Computed values

Calculations on Ca2Cu5Al5 (Pmmm) with DFT (r2SCAN) yield a plasma energy ħω_p of 5.2 eV, a root-mean-square Fermi velocity of 0.67 ×10⁶ m/s, a logarithmic average phonon frequency ω_log of 20 meV, an α²F(ω)/ω-weighted RMS phonon energy of 24 meV, an electron-phonon coupling constant λ times mean square phonon energy of 190 meV² and a phonon energy ħω where cumulative λ(ω) reaches λ/2 of 21 meV. Calculations on ScZrSnC (P63mc) with DFT (r2SCAN) yield an ωp (E ∥ a) of 4.4 eV and a plasma energy along the c axis of 1.0 eV. Calculations on MgPdAu2 (P4/mmm) with DFT (r2SCAN) yield a plasma energy ħω_p of 5.7 eV, a root-mean-square Fermi velocity of 1.05 ×10⁶ m/s, a total DOS at the Fermi level (both spins) of 0.18 per eV per atom, a total e–ph coupling constant of 0.13, a transport EPC parameter of 0.14 and a phonon energy ħω where cumulative λtr(ω) reaches λtr/2 of 10 meV. Calculations on TiFe4Ga (F-43m) with DFT (PBEsol) yield a plasma frequency of the majority-spin carriers of 2.9 eV, a majority-spin density of states at the Fermi level of 0.31 per eV per atom, a majority-spin electron–phonon coupling constant λ of 0.24, a transport e-ph coupling strength of majority-spin electrons of 0.26, a minority-spin plasma energy of 3.0 eV and a minority-spin density of states at the Fermi level of 0.31 per eV per atom.